Task: estimate the DFT (r2SCAN) result for antiperovskite Fe₃SnC (space group Pm3̄m) (remark: With all its spins parallel, the crystal lies 63 meV per spin above this order in r2SCAN, which is far more than in the model. So its spins don't follow the model, and none of these values can be relied on).
Answer: site-averaged Fe spin moment (incl. induced contributions) 2.2 μ_B

Task: estimate the DFT (r2SCAN) result for SrAgRu₂O₈ (space group C2/m).
Answer: site-averaged Ru spin moment (incl. induced contributions) 1.49 μ_B

Task: estimate the DFT (r2SCAN) result for Ca₂MnAlO₅ (space group Ima2).
Answer: site-averaged Mn spin moment (incl. induced contributions) 3.99 μ_B

Task: estimate the r²SCAN+U result for MgZn₂MnO₄ (space group I4̄2m).
Answer: site-averaged Mn spin moment (incl. induced contributions) 5 μ_B

Q: What does DFT (r2SCAN) give for BaCaFeSe₃ (space group Cmcm)?
A: The site-averaged Fe spin moment (incl. induced contributions) is 3.95 μ_B.

Q: What does r²SCAN+U+rVV10 give for Rb₂WSCl₅ (space group I4mm)?
A: The site-averaged W spin moment (incl. induced contributions) is 1 μ_B.

Q: What does r²SCAN+U give for CrPaGe2O8 (space group I-4m2)?
A: The site-averaged Cr spin moment (incl. induced contributions) is 3 μ_B.

Q: What does DFT (r2SCAN) give for Ba₄SrIn₂ (space group R3̄m)?
A: The site-averaged Sr spin moment (incl. induced contributions) is 0.18 μ_B and the site-averaged In spin moment (incl. induced contributions) is 0.10 μ_B.